DFT results

Formula  Symmetry  Functional  Remark  Result
Mn$_{2}$NiZnAl$_{4}$  Pmmm, no. 47  SevenNet-0 (machine-learned potential)  -  unit-cell volume (Z = 1) 107.6 Å³
C54-TiSi$_{2}$  -  MACE-MPA-0 (a learned potential that was trained on PBE), at its own relaxed structure and not DFT's  -  volume of the unit cell (Z = 8) 335.8 Å³
HfTiO$_{4}$  C2/m, no. 12  MACE-MPA-0 (machine-learned potential)  -  cell volume V 315.2 Å³; number of atoms in the cell 24
Bi2O3  Fd-3m  rev-vdW-DF2  -  unit cell volume 1424 Å³; number of formula units Z 16
Cd$_{2}$Mg$_{3}$S$_{3}$Se$_{2}$  R3m, no. 160  HSE  -  unit cell volume (hexagonal axes, 30 atoms) 754.8 Å³
Nb$_{2}$OsSb$_{7}$  I4/mmm, no. 139  r²SCAN  -  unit cell volume (40 atoms) 915.2 Å³
Ti$_{4}$Co$_{3}$Cu  Pmmm, no. 47  r²SCAN  -  cell volume V 109.0 Å³; number of atoms in the cell 8
W$_{4}$Pd  Fmmm, no. 69  PET-OMat-S (machine-learned potential)  -  conventional cell volume 318.7 Å³; number of atoms in the cell 20
Ir$_{10}$CoNi  I4/mmm, no. 139  optPBE-vdW  -  unit cell volume 339.7 Å³; number of formula units Z 2; volume per atom 14.15 Å³
BaCN$_{2}$  R-3m, no. 166  SCAN+rVV10  -  conventional cell volume (hexagonal axes) 241.6 Å³; number of formula units Z 3; volume per atom 20.13 Å³
RbAg$_{2}$SbS$_{4}$  P3$_{2}$21, no. 154  r²SCAN+D4  -  unit cell volume (Z = 3) 634.6 Å³
cubic Mg$_{2}$Si  -  r²SCANh  -  unit cell volume (Z = 4) 252.5 Å³
PbBi  P4/mmm, no. 123  GGA-PBEsol  -  unit-cell volume 60.86 Å³; number of formula units Z 1
Sn  P6$_{3}$/mmc, no. 194  GGA-PBEsol  -  unit cell volume (8 atoms) 277.0 Å³; volume per atom 34.62 Å³
NbNiB$_{2}$  Pnma, no. 62  r²SCAN  -  unit cell volume 153.8 Å³; number of formula units Z 4
Ba4Zr3O10  I4/mmm  r²SCAN  -  unit-cell volume 534.8 Å³; number of atoms in the cell 34
PtAuGe$_{2}$  Pnnm, no. 58  GGA-PBEsol  -  unit-cell volume (8 atoms) 143.2 Å³; volume per atom 17.90 Å³
Sr$_{3}$CaSe$_{4}$  Cmmm, no. 65  GGA-PBEsol  -  unit cell volume 457.8 Å³; number of formula units Z 2
LaBi$_{3}$Ni$_{4}$O$_{12}$  P1, no. 1  r²SCAN+U+rVV10  -  unit-cell volume 233.0 Å³; number of formula units Z 1
InGaN2  P-4  r²SCAN  -  volume of the unit cell 640.8 Å³; number of atoms in the cell 48; volume per atom 13.35 Å³
BaCaZn$_{2}$Sn$_{2}$  P-3m1, no. 164  r²SCAN+SOC  -  unit cell volume 167.5 Å³; number of formula units Z 1
BaMn$_{2}$P$_{2}$  I4/mmm, no. 139  MACE-MPA-0 (machine-learned potential)  not the ground state  conventional cell volume 185.5 Å³; number of formula units Z 2
orthopyroxene MnGeO$_{3}$  -  MS2  -  unit cell volume (80 atoms) 977.6 Å³; volume per atom 12.22 Å³
2H-YCuO2  P63/mmc  LDA  -  unit-cell volume 117.3 Å³; number of formula units Z 2
Y$_{2}$Co$_{2}$Ga  Immm, no. 71  GGA-PBEsol  -  unit cell volume (10 atoms) 175.7 Å³
KAgO$_{2}$  P2$_{1}$/c, no. 14  r²SCAN+rVV10  -  cell volume (8 atoms) 118.6 Å³
Zr$_{2}$Nb$_{2}$C$_{3}$As  R-3m, no. 166  r²SCAN  -  unit cell volume (hexagonal axes, 48 atoms) 656.6 Å³
Au$_{2}$AsPSe$_{8}$  C2, no. 5  LDA  -  conventional cell volume 584.9 Å³; number of formula units Z 2
TmPt$_{2}$Si$_{2}$  P4/nmm, no. 129  GGA-PBE  -  conventional cell volume 171.7 Å³; number of formula units Z 2
Ti$_{2}$WC$_{2}$Si  P6$_{3}$mc, no. 186  r²SCAN  -  unit cell volume (12 atoms) 142.3 Å³
Nb$_{2}$Pd$_{4}$InGa  Pmmm, no. 47  GAM  -  unit cell volume (8 atoms) 133.3 Å³; volume per atom 16.66 Å³
GdPtZn2  Cmcm  r²SCAN  -  unit cell volume (16 atoms) 295.7 Å³; volume per atom 18.48 Å³